Simulation summary

r²SCAN run on TiAs2 (C2/m) finished: mean Bader basin volume (Ti) = 10.2 Å³, mean Bader basin volume (As) = 21.1 Å³
r²SCAN+rVV10 run on BaSn3Te4 (Cmmm) finished: formation energy = -0.7 eV/atom
r²SCAN+rVV10 run on non-crystalline Ti0.88Si0.12O2 (remark: a learned potential made the glass) finished: electronic dielectric constant = 5.08, static dielectric constant = 24.6
r²SCAN run on ScPd3 (P63/mmc) finished: mean interband ε2 from 800 to 2500 nm = 25
r²SCAN run on Cs2SnCl2Br2 (I4/mmm) finished: formation energy = -1.7 eV/atom
r²SCAN+rVV10 with HSE06 band edges run on GaAs(110) (F-43m)/ZnSe(110) (F-43m) stack finished: valence offset (film less substrate) = 1.03 eV, conduction offset (film less substrate) = -0.01 eV [expt.: the interface of GaAs with ZnSe: valence band offset = 0.96 eV (in size), conduction band offset = 0.15 eV (ZnSe's edge is the higher, film, MBE ZnSe on n-type GaAs; varies with growth conditions, tunable pump photoreflectance)]
HSE run on K3MnO4 (P213) finished: sizes of the largest moments within atomic spheres (Mn) = 1.56 μB
r²SCAN+rVV10 shifted to the HSE06 gap run on C5H7I3N2 (P-1) finished: theoretical onset above band gap = 0.16 eV, onset of direct absorption at 10 per μm = 2.50 eV, direct absorption at 589 nm = 0.00 per μm, efficiency of an ideal solar cell 0.5 μm thick by direct absorption = 11.6 %
r²SCAN run on CsRbIrF6 (P312) finished: electron density of states mass = 9.0 m_e, effective density of conduction states at 300 K = 6.8e+20 per cm³, distance to the next conduction band of its spin = 2.89 eV, distance to the conduction bottom of the other spin = 2.73 eV, hole density of states mass = 24 m_e, effective density of valence states at 300 K = 3e+21 per cm³
r²SCAN+rVV10 run on AuNb2S4 (P3m1) finished: density = 6.48 g/cm³
HSE run on BaCu2GaSe4 (I-42m) finished: theoretical band gap = 0.0 eV
r²SCAN+rVV10 run on Ba4SnS5 (I4) finished: bulk over shear modulus = 2.14, longitudinal sound speed = 4.01 km/s, transverse sound speed = 2.15 km/s, mean sound speed = 2.40 km/s, Debye temperature = 227 K, minimum lattice thermal conductivity = 0.47 W/(m K)
r²SCAN with spin–orbit coupling run on Ca5Mo2N7 (P-1) (remark: The undoped crystal's own electrons and holes change the coefficient by 10 μV/K or more up to 10¹⁸ per cm³ at 900 K, and the second set's often at heavier doping and lower temperature too. Those values hang on the gap, and on giving electrons and holes the same relaxation time. r2SCAN usually makes a gap too narrow. HSE06 gives these bands a gap of 2.20 eV; The holes are so heavy that they may hop rather than move in bands, which the calculation assumes) finished: undoped Seebeck coefficient with scattering by density of states (900 K) = -445 μV/K
OFR2 run on MnGa4 (Im-3m), biaxially strained by +2% in the (001) plane, cell otherwise fixed finished: magnetic moment = 0.0 μB/atom
r²SCAN run on SrCuF6 (R-3m) finished: bulk modulus = 67 GPa
r²SCAN+D4 run on V2OS2 (I4/mmm) finished: bulk modulus = 54 GPa
r²SCAN+rVV10 run on TiAl3(112) (I4/mmm)/Nb5Te4(110) (I4/m) finished: work of separation = 1.49 J/m², shortest distance across = 2.65 Å, contact potential = 0.36 eV
r²SCAN+rVV10 with HSE06 band edges run on AgGa2AsSe2 (I-4m2), Ni dopant on a Ga site (NiGa) finished: transition level above valence band (0/-1) = 0.37 eV, transition level below conduction band (0/-1) = 0.55 eV
r²SCAN with HSE06 band edges run on CaCu2S2 (P-3m1), Ca vacancy (VCa), under the most favorable growth conditions for the defect (remark: further charges may be stable) finished: formation energy with Fermi level at valence band top (charge -2) = 1.86 eV
r²SCAN with HSE06 band edges run on CuSi2P3 (Cc), native Cu interstitial (Cu_i), under the most favorable growth conditions for the defect finished: formation energy with Fermi level at valence band top (charge +1) = 0.97 eV, formation energy with Fermi level at valence band top (charge 0) = 1.91 eV
HSE run on NaHg2GaF8 (P2/m) finished: theoretical band gap = 3.9 eV
r²SCAN+rVV10 run on BeSnBi2 (I4/mmm) finished: volume = 26 Å³/atom
r²SCAN run on K3O(NO2) (I4cm) finished: elastic constant (C11) = 36.5 GPa, elastic constant (C12) = 20.8 GPa, elastic constant (C13) = 13.1 GPa, elastic constant (C33) = 56.2 GPa, elastic constant (C44) = 11.9 GPa, elastic constant (C66) = 15.4 GPa
HSE run on ScZrRuCo (P4mm) finished: volume = 16 Å³/atom